Calculated properties

crystal & space group & system & functional & remark & result \\
\hline
AlCuTe2 & I-42d, no. 122 & positive charge carriers (holes) & HSE06 + spin-orbit coupling & - & peak thermoelectric power factor per relaxation time at 600 K for a thermopower magnitude of 100 μV/K or more 19 ×10¹⁰ W/(m K² s) \\
AsInSe3 & C2/m, no. 12 & positive charge carriers (holes) & HSE06 + spin-orbit coupling & - & maximum PF/τ at 300 K 18 ×10¹⁰ W/(m K² s); maximum PF/τ at 600 K 27 ×10¹⁰ W/(m K² s); maximum PF/τ at 900 K 35 ×10¹⁰ W/(m K² s) \\
LiLaO2 & P21/c & holes & r2SCAN + spin-orbit coupling & - & maximum PF/τ at 300 K 9.9 ×10¹⁰ W/(m K² s); maximum PF/τ at 600 K 23 ×10¹⁰ W/(m K² s); maximum PF/τ at 900 K 29 ×10¹⁰ W/(m K² s) \\
Ag2Al2Te3S & C2 & holes & HSE06 + spin-orbit coupling & - & peak thermoelectric power factor per relaxation time at 300 K for a thermopower magnitude of 100 μV/K or more 4.4 ×10¹⁰ W/(m K² s) \\
Lu2MoO6 & C2/c, no. 15 & positive charge carriers (holes) & r2SCAN + spin-orbit coupling & - & maximum PF/τ at 300 K 7.4 ×10¹⁰ W/(m K² s); maximum PF/τ at 600 K 9.7 ×10¹⁰ W/(m K² s); maximum PF/τ at 900 K 11 ×10¹⁰ W/(m K² s) \\
Na2C6O4Br2·4H2O & P-1, no. 2 & n-type carriers & HSE06 + spin-orbit coupling & The electrons are so heavy that they may hop rather than move in bands, which the calculation assumes & maximum PF/τ at 300 K 2.4 ×10¹⁰ W/(m K² s); maximum PF/τ at 600 K 1.7 ×10¹⁰ W/(m K² s); maximum PF/τ at 900 K 1.3 ×10¹⁰ W/(m K² s) \\
B4O12Sc3Y & P-1, no. 2 & n-type carriers & HSE06 + spin-orbit coupling & - & maximum PF/τ at 300 K 11 ×10¹⁰ W/(m K² s); maximum PF/τ at 600 K 25 ×10¹⁰ W/(m K² s); maximum PF/τ at 900 K 31 ×10¹⁰ W/(m K² s) \\
SrUO4 & R-3m & holes & r2SCAN + spin-orbit coupling & - & maximum PF/τ at 300 K 28 ×10¹⁰ W/(m K² s); maximum PF/τ at 600 K 40 ×10¹⁰ W/(m K² s); maximum PF/τ at 900 K 44 ×10¹⁰ W/(m K² s) \\
CuPt-ordered As2GaIn & - & n-type carriers & HSE06 + spin-orbit coupling & - & peak thermoelectric power factor per relaxation time at 600 K for a thermopower magnitude of 100 μV/K or more 2.2 ×10¹⁰ W/(m K² s); peak thermoelectric power factor per relaxation time at 900 K for a thermopower magnitude of 100 μV/K or more 4.5 ×10¹⁰ W/(m K² s) \\
hexagonal perovskite Ba5O15Ta4 & - & n-type carriers & r2SCAN + spin-orbit coupling & - & maximum PF/τ at 300 K 5.3 ×10¹⁰ W/(m K² s); maximum PF/τ at 600 K 17 ×10¹⁰ W/(m K² s); maximum PF/τ at 900 K 29 ×10¹⁰ W/(m K² s) \\
AgAlSe4Sn & I-4, no. 82 & n-type carriers & HSE06 + spin-orbit coupling & - & peak thermoelectric power factor per relaxation time at 300 K for a thermopower magnitude of 100 μV/K or more 1.9 ×10¹⁰ W/(m K² s); peak thermoelectric power factor per relaxation time at 600 K for a thermopower magnitude of 100 μV/K or more 5.2 ×10¹⁰ W/(m K² s); peak thermoelectric power factor per relaxation time at 900 K for a thermopower magnitude of 100 μV/K or more 20 ×10¹⁰ W/(m K² s) \\
YScIn2O6 & R3 & holes & r2SCAN + spin-orbit coupling & - & maximum PF/τ at 300 K 30 ×10¹⁰ W/(m K² s); maximum PF/τ at 600 K 34 ×10¹⁰ W/(m K² s); maximum PF/τ at 900 K 34 ×10¹⁰ W/(m K² s) \\
HLaO & P4/nmm, no. 129 & n-type carriers & HSE06 + spin-orbit coupling & - & maximum PF/τ at 300 K 3.6 ×10¹⁰ W/(m K² s) \\
Al4As3Sb & P-43m, no. 215 & positive charge carriers (holes) & HSE06 + spin-orbit coupling & - & maximum PF/τ at 300 K 7.1 ×10¹⁰ W/(m K² s); maximum PF/τ at 600 K 28 ×10¹⁰ W/(m K² s); maximum PF/τ at 900 K 58 ×10¹⁰ W/(m K² s) \\
orthorhombic AlDyO3 & - & positive charge carriers (holes) & r2SCAN + spin-orbit coupling & - & maximum PF/τ at 300 K 17 ×10¹⁰ W/(m K² s); maximum PF/τ at 600 K 28 ×10¹⁰ W/(m K² s); maximum PF/τ at 900 K 30 ×10¹⁰ W/(m K² s) \\
Bi6O20SrV4 & P-1, no. 2 & n-type carriers & r2SCAN + spin-orbit coupling & The electrons are so heavy that they may hop rather than move in bands, which the calculation assumes & maximum PF/τ at 300 K 5.3 ×10¹⁰ W/(m K² s); maximum PF/τ at 600 K 4.5 ×10¹⁰ W/(m K² s) \\
kesterite-type Cu2Se4SiZn & - & positive charge carriers (holes) & r2SCAN + spin-orbit coupling & The undoped crystal's own electrons and holes change the coefficient by 10 μV/K or more up to 10¹⁸ per cm³ at 900 K, and the second set's often at heavier doping and lower temperature too. Those values hang on the gap, and on giving electrons and holes the same relaxation time. r2SCAN usually makes a gap too narrow. HSE06 gives these bands a gap of 1.87 eV & peak thermoelectric power factor per relaxation time at 300 K for a thermopower magnitude of 100 μV/K or more 15 ×10¹⁰ W/(m K² s) \\
BaCuFSe & P4/nmm, no. 129 & n-type carriers & HSE06 + spin-orbit coupling & - & maximum PF/τ at 300 K 3.5 ×10¹⁰ W/(m K² s); maximum PF/τ at 600 K 11 ×10¹⁰ W/(m K² s); maximum PF/τ at 900 K 24 ×10¹⁰ W/(m K² s) \\
BiGaSe3 & Ama2, no. 40 & positive charge carriers (holes) & r2SCAN + spin-orbit coupling & The undoped crystal's own electrons and holes change the coefficient by 10 μV/K or more up to 10¹⁸ per cm³ at 900 K, and the second set's often at heavier doping and lower temperature too. Those values hang on the gap, and on giving electrons and holes the same relaxation time. r2SCAN usually makes a gap too narrow. HSE06 gives these bands a gap of 1.48 eV & maximum PF/τ at 300 K 14 ×10¹⁰ W/(m K² s); maximum PF/τ at 600 K 25 ×10¹⁰ W/(m K² s); maximum PF/τ at 900 K 34 ×10¹⁰ W/(m K² s) \\
alpha-Bi2Rh & - & positive charge carriers (holes) & r2SCAN + spin-orbit coupling & The undoped crystal's own electrons and holes change the coefficient by 10 μV/K or more up to 10²⁰ per cm³ at 300 K, up to 10²¹ at 600 K and up to 10²¹ at 900 K, and the second set's often at heavier doping and lower temperature too. Those values, of which some even have their sign reversed, hang on the overlap, and on giving electrons and holes the same relaxation time. HSE06 gives these bands no gap & maximum PF/τ at 300 K 17 ×10¹⁰ W/(m K² s); maximum PF/τ at 600 K 32 ×10¹⁰ W/(m K² s); maximum PF/τ at 900 K 23 ×10¹⁰ W/(m K² s) \\
Ca2ClN & R-3m, no. 166 & positive charge carriers (holes) & HSE06 + spin-orbit coupling & The holes are so heavy that they may hop rather than move in bands, which the calculation assumes & maximum PF/τ at 300 K 36 ×10¹⁰ W/(m K² s); maximum PF/τ at 600 K 37 ×10¹⁰ W/(m K² s); maximum PF/τ at 900 K 37 ×10¹⁰ W/(m K² s) \\
β-HfNBr & R-3m & holes & r2SCAN + spin-orbit coupling & - & maximum PF/τ at 300 K 5.0 ×10¹⁰ W/(m K² s); maximum PF/τ at 600 K 12 ×10¹⁰ W/(m K² s); maximum PF/τ at 900 K 18 ×10¹⁰ W/(m K² s) \\
CaCuScSe3 & P21/m, no. 11 & positive charge carriers (holes) & r2SCAN + spin-orbit coupling & The undoped crystal's own electrons and holes change the coefficient by 10 μV/K or more up to 10¹⁸ per cm³ at 600 K and up to 10¹⁹ at 900 K, and the second set's often at heavier doping and lower temperature too. Those values, of which some even have their sign reversed, hang on the gap, and on giving electrons and holes the same relaxation time. r2SCAN usually makes a gap too narrow. HSE06 gives these bands a gap of 1.21 eV & maximum PF/τ at 300 K 11 ×10¹⁰ W/(m K² s); maximum PF/τ at 600 K 18 ×10¹⁰ W/(m K² s); maximum PF/τ at 900 K 22 ×10¹⁰ W/(m K² s) \\
Al2SeTe3Zn & P1, no. 1 & n-type carriers & HSE06 + spin-orbit coupling & - & peak thermoelectric power factor per relaxation time at 300 K for a thermopower magnitude of 100 μV/K or more 3.9 ×10¹⁰ W/(m K² s); peak thermoelectric power factor per relaxation time at 600 K for a thermopower magnitude of 100 μV/K or more 24 ×10¹⁰ W/(m K² s) \\